Computed values

Q: What does r2SCAN meta-GGA give for AgAuPtY in F-43m, cubic?
A: The intraband plasma frequency is 5.90 eV, the rms band velocity at the Fermi level is 8.86 ×10⁵ m/s and the electrical resistivity times electron MFP is 12.7 ×10⁻¹⁶ Ω m².

Task: estimate the r2SCAN meta-GGA result for Ni7GeSi2 in I4/mmm.
Answer: intraband plasma frequency 4.43 eV, rms band velocity at the Fermi level 4.65 ×10⁵ m/s, electrical resistivity times electron MFP 12.0 ×10⁻¹⁶ Ω m², minimum plasma frequency 4.26 eV, highest plasma frequency ωp in any direction 4.76 eV and figure of merit ρλ along the optimal transport axis 10.0 ×10⁻¹⁶ Ω m²

Task: estimate the r2SCAN meta-GGA result for IrPd2Pt in P4mm, tetragonal.
Answer: intraband plasma frequency 5.85 eV, rms band velocity at the Fermi level 3.65 ×10⁵ m/s, electrical resistivity times electron MFP 6.17 ×10⁻¹⁶ Ω m², minimum plasma frequency 5.36 eV, highest plasma frequency ωp in any direction 6.07 eV and figure of merit ρλ along the optimal transport axis 5.72 ×10⁻¹⁶ Ω m²

Q: What does r2SCAN meta-GGA give for YVMnGe2 in I-4m2?
A: The intraband plasma frequency is 2.42 eV, the rms band velocity at the Fermi level is 2.37 ×10⁵ m/s, the electrical resistivity times electron MFP is 22.2 ×10⁻¹⁶ Ω m², the minimum plasma frequency is 2.29 eV, the highest plasma frequency ωp in any direction is 2.48 eV and the figure of merit ρλ along the optimal transport axis is 21.3 ×10⁻¹⁶ Ω m².

Q: What does r2SCAN meta-GGA give for Ni15Si4Ti in P4/mmm, tetragonal?
A: The intraband plasma frequency is 1.76 eV, the rms band velocity at the Fermi level is 1.53 ×10⁵ m/s, the electrical resistivity times electron MFP is 27.8 ×10⁻¹⁶ Ω m², the minimum plasma frequency is 1.44 eV, the highest plasma frequency ωp in any direction is 1.90 eV and the figure of merit ρλ along the optimal transport axis is 24.8 ×10⁻¹⁶ Ω m².

Q: What does r2SCAN meta-GGA give for Ta3Zr4 in I4/mmm, tetragonal?
A: The intraband plasma frequency is 5.00 eV, the rms band velocity at the Fermi level is 3.67 ×10⁵ m/s, the electrical resistivity times electron MFP is 7.77 ×10⁻¹⁶ Ω m², the minimum plasma frequency is 3.30 eV, the highest plasma frequency ωp in any direction is 5.66 eV and the figure of merit ρλ along the optimal transport axis is 6.10 ×10⁻¹⁶ Ω m².

Q: What does r2SCAN meta-GGA give for GaGe3Zr2 in Amm2, orthorhombic?
A: The intraband plasma frequency is 3.86 eV, the rms band velocity at the Fermi level is 6.38 ×10⁵ m/s, the electrical resistivity times electron MFP is 22.4 ×10⁻¹⁶ Ω m², the minimum plasma frequency is 2.90 eV, the highest plasma frequency ωp in any direction is 4.96 eV and the figure of merit ρλ along the optimal transport axis is 14.7 ×10⁻¹⁶ Ω m².

Q: What does r2SCAN meta-GGA give for CuFePd4 in Cmmm, orthorhombic?
A: The intraband plasma frequency is 5.53 eV, the rms band velocity at the Fermi level is 5.78 ×10⁵ m/s, the electrical resistivity times electron MFP is 11.3 ×10⁻¹⁶ Ω m², the minimum plasma frequency is 5.08 eV, the highest plasma frequency ωp in any direction is 5.83 eV and the figure of merit ρλ along the optimal transport axis is 10.1 ×10⁻¹⁶ Ω m².

Task: estimate the r2SCAN meta-GGA result for HfNb2Ti4 in R-3m, rhombohedral.
Answer: intraband plasma frequency 2.67 eV, rms band velocity at the Fermi level 2.17 ×10⁵ m/s, electrical resistivity times electron MFP 16.4 ×10⁻¹⁶ Ω m², minimum plasma frequency 2.52 eV, highest plasma frequency ωp in any direction 2.74 eV and figure of merit ρλ along the optimal transport axis 15.2 ×10⁻¹⁶ Ω m²

Q: What does r2SCAN meta-GGA give for HfNi2Pt in Cmcm?
A: The intraband plasma frequency is 2.40 eV, the rms band velocity at the Fermi level is 3.32 ×10⁵ m/s, the electrical resistivity times electron MFP is 38.3 ×10⁻¹⁶ Ω m², the minimum plasma frequency is 2.05 eV, the highest plasma frequency ωp in any direction is 2.82 eV and the figure of merit ρλ along the optimal transport axis is 22.1 ×10⁻¹⁶ Ω m².

Q: What does r2SCAN meta-GGA give for AgAu4V in Pmmm, orthorhombic?
A: The intraband plasma frequency is 3.94 eV, the rms band velocity at the Fermi level is 4.79 ×10⁵ m/s, the electrical resistivity times electron MFP is 16.9 ×10⁻¹⁶ Ω m², the minimum plasma frequency is 3.79 eV, the highest plasma frequency ωp in any direction is 4.13 eV and the figure of merit ρλ along the optimal transport axis is 14.1 ×10⁻¹⁶ Ω m².

Task: estimate the r2SCAN meta-GGA result for Y4CoAg3 in P4/mmm.
Answer: intraband plasma frequency 4.49 eV, rms band velocity at the Fermi level 5.23 ×10⁵ m/s, electrical resistivity times electron MFP 13.5 ×10⁻¹⁶ Ω m², minimum plasma frequency 4.15 eV, highest plasma frequency ωp in any direction 4.64 eV and figure of merit ρλ along the optimal transport axis 12.5 ×10⁻¹⁶ Ω m²

Task: estimate the r2SCAN meta-GGA result for Ir6MnRh in P4/mmm, tetragonal.
Answer: intraband plasma frequency 5.11 eV, rms band velocity at the Fermi level 3.72 ×10⁵ m/s, electrical resistivity times electron MFP 8.02 ×10⁻¹⁶ Ω m², minimum plasma frequency 3.73 eV, highest plasma frequency ωp in any direction 5.68 eV and figure of merit ρλ along the optimal transport axis 6.68 ×10⁻¹⁶ Ω m²

Q: What does r2SCAN meta-GGA give for MgIrGa4 in C2/m?
A: The intraband plasma frequency is 4.72 eV, the rms band velocity at the Fermi level is 7.70 ×10⁵ m/s, the electrical resistivity times electron MFP is 18.3 ×10⁻¹⁶ Ω m², the minimum plasma frequency is 2.97 eV, the highest plasma frequency ωp in any direction is 5.71 eV and the figure of merit ρλ along the optimal transport axis is 12.6 ×10⁻¹⁶ Ω m².

Q: What does r2SCAN meta-GGA give for CrNiPd4 in C2/m, monoclinic?
A: The intraband plasma frequency is 3.55 eV, the rms band velocity at the Fermi level is 2.84 ×10⁵ m/s, the electrical resistivity times electron MFP is 13.3 ×10⁻¹⁶ Ω m², the minimum plasma frequency is 3.22 eV, the highest plasma frequency ωp in any direction is 4.14 eV and the figure of merit ρλ along the optimal transport axis is 11.0 ×10⁻¹⁶ Ω m².

Task: estimate the r2SCAN meta-GGA result for AlCa2Zn3 in Cm, monoclinic.
Answer: intraband plasma frequency 4.23 eV, rms band velocity at the Fermi level 6.31 ×10⁵ m/s, electrical resistivity times electron MFP 18.8 ×10⁻¹⁶ Ω m², minimum plasma frequency 3.23 eV, highest plasma frequency ωp in any direction 4.82 eV and figure of merit ρλ along the optimal transport axis 14.6 ×10⁻¹⁶ Ω m²

Task: estimate the r2SCAN meta-GGA result for VNi14Ga in P4/mmm.
Answer: intraband plasma frequency 3.07 eV, rms band velocity at the Fermi level 1.92 ×10⁵ m/s, electrical resistivity times electron MFP 13.8 ×10⁻¹⁶ Ω m², minimum plasma frequency 2.62 eV, highest plasma frequency ωp in any direction 3.28 eV and figure of merit ρλ along the optimal transport axis 12.9 ×10⁻¹⁶ Ω m²

Q: What does r²SCAN+rVV10 give for Bi4In4Sr3 in Immm, orthorhombic?
A: The intraband plasma frequency is 3.20 eV, the rms band velocity at the Fermi level is 7.11 ×10⁵ m/s, the electrical resistivity times electron MFP is 36.9 ×10⁻¹⁶ Ω m², the minimum plasma frequency is 2.50 eV, the highest plasma frequency ωp in any direction is 3.57 eV and the figure of merit ρλ along the optimal transport axis is 30.3 ×10⁻¹⁶ Ω m².

Q: What does r2SCAN meta-GGA give for Au6Ca2In3 in Cmmm, orthorhombic?
A: The intraband plasma frequency is 5.54 eV, the rms band velocity at the Fermi level is 8.66 ×10⁵ m/s, the electrical resistivity times electron MFP is 14.5 ×10⁻¹⁶ Ω m², the minimum plasma frequency is 5.34 eV, the highest plasma frequency ωp in any direction is 5.72 eV and the figure of merit ρλ along the optimal transport axis is 14.1 ×10⁻¹⁶ Ω m².

Task: estimate the r2SCAN meta-GGA result for NiTi2Zn in P4/mmm, tetragonal.
Answer: intraband plasma frequency 2.76 eV, rms band velocity at the Fermi level 3.04 ×10⁵ m/s, electrical resistivity times electron MFP 21.0 ×10⁻¹⁶ Ω m², minimum plasma frequency 1.37 eV, highest plasma frequency ωp in any direction 3.24 eV and figure of merit ρλ along the optimal transport axis 15.5 ×10⁻¹⁶ Ω m²

Q: What does r2SCAN meta-GGA give for CuIn4Ir in I4/mcm, tetragonal?
A: The intraband plasma frequency is 4.81 eV, the rms band velocity at the Fermi level is 6.24 ×10⁵ m/s, the electrical resistivity times electron MFP is 14.2 ×10⁻¹⁶ Ω m², the minimum plasma frequency is 4.24 eV, the highest plasma frequency ωp in any direction is 5.07 eV and the figure of merit ρλ along the optimal transport axis is 13.1 ×10⁻¹⁶ Ω m².

Task: estimate the r2SCAN meta-GGA result for CaNiAsN in P4/nmm.
Answer: intraband plasma frequency 3.01 eV, rms band velocity at the Fermi level 4.42 ×10⁵ m/s, electrical resistivity times electron MFP 25.9 ×10⁻¹⁶ Ω m², minimum plasma frequency 0.63 eV, highest plasma frequency ωp in any direction 3.66 eV and figure of merit ρλ along the optimal transport axis 17.6 ×10⁻¹⁶ Ω m²

Task: estimate the r²SCAN+U+rVV10 result for Tl3CoCl6 in Cmc21.
Answer: intraband plasma frequency 0.75 eV, rms band velocity at the Fermi level 1.21 ×10⁵ m/s, electrical resistivity times electron MFP 121 ×10⁻¹⁶ Ω m², minimum plasma frequency 0.59 eV, highest plasma frequency ωp in any direction 0.99 eV and figure of merit ρλ along the optimal transport axis 71.5 ×10⁻¹⁶ Ω m²

Task: estimate the r2SCAN meta-GGA result for Ir9Nb2V in P4/mmm, tetragonal.
Answer: intraband plasma frequency 5.09 eV, rms band velocity at the Fermi level 6.63 ×10⁵ m/s, electrical resistivity times electron MFP 13.3 ×10⁻¹⁶ Ω m², minimum plasma frequency 4.53 eV, highest plasma frequency ωp in any direction 5.36 eV and figure of merit ρλ along the optimal transport axis 12.2 ×10⁻¹⁶ Ω m²

Q: What does r2SCAN meta-GGA give for Ga2Sn4Sr in Cmmm, orthorhombic?
A: The intraband plasma frequency is 5.16 eV, the rms band velocity at the Fermi level is 8.41 ×10⁵ m/s, the electrical resistivity times electron MFP is 16.7 ×10⁻¹⁶ Ω m², the minimum plasma frequency is 2.40 eV, the highest plasma frequency ωp in any direction is 6.23 eV and the figure of merit ρλ along the optimal transport axis is 12.0 ×10⁻¹⁶ Ω m².

Task: estimate the r2SCAN meta-GGA result for Zr2IrGa3 in Cm.
Answer: intraband plasma frequency 3.08 eV, rms band velocity at the Fermi level 3.43 ×10⁵ m/s, electrical resistivity times electron MFP 19.5 ×10⁻¹⁶ Ω m², minimum plasma frequency 2.71 eV, highest plasma frequency ωp in any direction 3.49 eV and figure of merit ρλ along the optimal transport axis 15.6 ×10⁻¹⁶ Ω m²

Task: estimate the r2SCAN meta-GGA result for Sr2Rh2Si in C2/c.
Answer: intraband plasma frequency 2.56 eV, rms band velocity at the Fermi level 3.26 ×10⁵ m/s, electrical resistivity times electron MFP 27.2 ×10⁻¹⁶ Ω m², minimum plasma frequency 1.55 eV, highest plasma frequency ωp in any direction 3.64 eV and figure of merit ρλ along the optimal transport axis 14.9 ×10⁻¹⁶ Ω m²

Q: What does r²SCAN+U+rVV10 give for Tl3CoBr6 in Cmc21?
A: The intraband plasma frequency is 0.83 eV, the rms band velocity at the Fermi level is 1.18 ×10⁵ m/s, the electrical resistivity times electron MFP is 94.4 ×10⁻¹⁶ Ω m², the minimum plasma frequency is 0.70 eV, the highest plasma frequency ωp in any direction is 0.89 eV and the figure of merit ρλ along the optimal transport axis is 81.7 ×10⁻¹⁶ Ω m².

Task: estimate the r2SCAN meta-GGA result for CuGa5Mg4 in I4, tetragonal.
Answer: intraband plasma frequency 4.19 eV, rms band velocity at the Fermi level 7.11 ×10⁵ m/s, electrical resistivity times electron MFP 20.6 ×10⁻¹⁶ Ω m², minimum plasma frequency 4.12 eV, highest plasma frequency ωp in any direction 4.23 eV and figure of merit ρλ along the optimal transport axis 19.5 ×10⁻¹⁶ Ω m²

Task: estimate the r²SCAN+rVV10 result for Nb3Se4Te2 in P3m1, trigonal.
Answer: intraband plasma frequency 1.36 eV, rms band velocity at the Fermi level 2.06 ×10⁵ m/s, electrical resistivity times electron MFP 62.6 ×10⁻¹⁶ Ω m², minimum plasma frequency 0.06 eV, highest plasma frequency ωp in any direction 1.66 eV and figure of merit ρλ along the optimal transport axis 41.8 ×10⁻¹⁶ Ω m²

Q: What does r2SCAN meta-GGA give for Cu2GePSr in I4mm, tetragonal?
A: The intraband plasma frequency is 4.52 eV, the rms band velocity at the Fermi level is 7.66 ×10⁵ m/s, the electrical resistivity times electron MFP is 18.8 ×10⁻¹⁶ Ω m², the minimum plasma frequency is 3.91 eV, the highest plasma frequency ωp in any direction is 4.80 eV and the figure of merit ρλ along the optimal transport axis is 17.3 ×10⁻¹⁶ Ω m².

Task: estimate the r2SCAN meta-GGA result for Si2TaTi2 in P4/mbm, tetragonal.
Answer: intraband plasma frequency 3.46 eV, rms band velocity at the Fermi level 4.11 ×10⁵ m/s, electrical resistivity times electron MFP 17.9 ×10⁻¹⁶ Ω m², minimum plasma frequency 3.11 eV, highest plasma frequency ωp in any direction 4.05 eV and figure of merit ρλ along the optimal transport axis 12.2 ×10⁻¹⁶ Ω m²